[PET-OMAD-S (machine-learned potential)] Mg2LuWO6 (#12): unit-cell volume (Z = 2) = 238.0 Å³
[r²SCAN+U] BaCo2(PO4)2 (#147): unit-cell volume = 200.3 Å³, number of formula units Z = 1, volume per atom = 15.41 Å³
[r²SCAN+U] CaCu7O8 (#84): unit-cell volume = 666.9 Å³, number of atoms in the cell = 64, volume per atom = 10.42 Å³
[PET-MAD-S 1.6 (machine-learned potential)] Mg3Hg2ZnS6 (P3m1): unit-cell volume = 279.1 Å³, number of atoms in the cell = 12, volume per atom = 23.26 Å³
[GGA-PBEsol] weberite-type Ag2Te2O7: unit-cell volume (Z = 4) = 565.7 Å³
[HSE] Sn5S2SeTe2 (#12): unit-cell volume = 558.9 Å³, number of formula units Z = 2
[GGA-PBEsol] D03 TaW3: unit-cell volume = 256.6 Å³, number of formula units Z = 4
[r²SCAN] ThCu2Ge2 (#139): unit-cell volume = 175.4 Å³, number of atoms in the cell = 10